First-principles data

- CeOTe in F$\bar{4}$3m: SevenNet-0 (machine-learned potential) cell volume V 301.6 Å³, number of formula units Z 4
- Ti$_2$WB$_2$ in P4/mbm: vdW-DF2 cell volume V 120.7 Å³, number of formula units Z 2
- Y$_2$Pt in Pnma: DFT (r2SCAN) unit cell volume (Z = 4) 302.3 Å³, volume per atom 25.19 Å³
- CuAlS2 in P63/mmc: vdW-DF-C09 unit cell volume (Z = 2) 148.2 Å³, volume per atom 18.52 Å³
- Cd8O2Se5S in P1: SevenNet-l3i5+D3(BJ) (machine-learned potential) conventional cell volume (Z = 1) 394.1 Å³
- gallium-II in I$\bar{4}$3d: DFT (PBEsol) unit cell volume 214.2 Å³, number of atoms in the cell 12
- NaAgBr$_2$ in P4/mmm: PET-OMAD-S (machine-learned potential) conventional cell volume (4 atoms) 96.13 Å³
- NaBr$_2$Cl in P4/mmm: PET-MAD-S 1.6 (machine-learned potential) volume of the unit cell 130.6 Å³, number of atoms in the cell 4